cubic V3Ge(100) on an orthorhombic Ag2GeS3(100) substrate
functional: r2SCAN+rVV10
remark: this method failed a lab check: work of separation
work of separation per unit area: 3.00 J/m²

cubic yttrium antimonide (100) on a cubic erbium antimonide (100) substrate
functional: r2SCAN+rVV10
work of separation per unit area: 1.50 J/m²
shortest interatomic distance across the interface: 3.08 angstrom
contact potential: -0.0450 eV

hexagonal niobium diboride (11-20) on a trigonal hafnium diselenide (0001) substrate
functional: r2SCAN+rVV10
remark: this method failed a lab check: work of separation
work of separation per unit area: 0.85 J/m²

tetragonal barium calcium tungstate (112) on a silicon carbide (110) [F-43m] substrate
functional: r2SCAN+rVV10
work of separation per unit area: 2.09 J/m²
shortest interatomic distance across the interface: 1.67 angstrom
interfacial dipole: -2.42 eV

tetragonal Hf5Te4(110) on a hexagonal molybdenum phosphide (10-10) substrate, fit 3
functional: r2SCAN+rVV10
work of separation per unit area: 1.53 J/m²
shortest interatomic distance across the interface: 2.57 angstrom
contact potential: -1.88 eV

orthorhombic TaVO5(010) on a rhombohedral indium monoselenide (0001) substrate
functional: r2SCAN+rVV10
work of separation per unit area: 0.182 J/m²
shortest interatomic distance across the interface: 3.10 angstrom
interfacial dipole: 0.513 eV

Pt(001) on BaWO4(001) (scheelite structure)
functional: r2SCAN+rVV10
remark: this method failed a lab check: a work of adhesion's change between two substrates
interface separation energy: 0.850 J/m²
work of adhesion Wad (at most 2γ_metal): 0.854 J/m²
Young's contact angle: 131 °

hexagonal lead iodide (0001) on a trigonal calcium iodide (0001) substrate
functional: r2SCAN+rVV10
work of separation per unit area: 0.183 J/m²
shortest interatomic distance across the interface: 4.24 angstrom
interfacial dipole: 0.0855 eV

rhombohedral antimony(0001) on a hexagonal BaAg5(0001) substrate
functional: r2SCAN+rVV10
work of separation per unit area: 0.999 J/m²
shortest interatomic distance across the interface: 2.74 angstrom
contact potential: 0.295 eV

face-centered cubic silver(111) on a tetragonal VNi3(112) substrate
functional: r2SCAN+rVV10
work of separation per unit area: 2.95 J/m²
shortest interatomic distance across the interface: 2.49 angstrom
contact potential: -0.659 eV

cubic trimolybdenum silicide (100) on a CsCl-type VTc(100) substrate
functional: r2SCAN+rVV10
work of separation per unit area: 4.82 J/m²
shortest interatomic distance across the interface: 2.36 angstrom
contact potential: 0.04 eV

tetragonal germanium dioxide (100) on an orthorhombic indium monosulfide (010) substrate
functional: r2SCAN+rVV10
work of separation per unit area: 1.10 J/m²
shortest interatomic distance across the interface: 2.12 angstrom
interfacial dipole: 0.51 eV

cubic CoGa(110) on a tetragonal magnesium fluoride (110) substrate
functional: r2SCAN+rVV10
remark: this method failed a lab check: work of separation
work of separation per unit area: 0.44 J/m²

hexagonal aluminum diboride (0001) on a hexagonal terbium(0001) substrate
functional: r2SCAN+rVV10
work of separation per unit area: 4.25 J/m²
shortest interatomic distance across the interface: 2.42 angstrom
contact potential: 2.68 eV

rhombohedral strontium cyanamide (01-12) on a hexagonal lithium peroxide (11-20) substrate
functional: r2SCAN+rVV10
work of separation per unit area: 1.39 J/m²
shortest interatomic distance across the interface: 1.90 angstrom
interfacial dipole: 0.34 eV

rhombohedral antimony(0001) on a monoclinic lanthanum tantalate (001) substrate
functional: r2SCAN+rVV10
remark: this method failed a lab check: work of separation
work of separation per unit area: 0.356 J/m²